crystal; space group; functional; result
Mn3FeP2; Pmc21; r²SCAN; "11 component of the elastic stiffness tensor in Voigt notation 199 GPa; 12 component of the elastic stiffness tensor in Voigt notation 96.5 GPa; 13 component of the elastic stiffness tensor in Voigt notation 116 GPa; 22 component of the elastic stiffness tensor in Voigt notation 268 GPa; 23 component of the elastic stiffness tensor in Voigt notation 58.8 GPa; 33 component of the elastic stiffness tensor in Voigt notation 219 GPa"
NbVO4; P21/c; r2SCAN+U; 46 component of the elastic stiffness tensor in Voigt notation -55.1 GPa